First-principles data

Q: What does HSE06+D3(BJ) give for CH2N4 (P1)?
A: The calculated band gap is 6.84 eV.

Q: What does HSE06 hybrid DFT give for Li2GaAlTe4 (I-4)?
A: The formation energy is -0.81 eV/atom.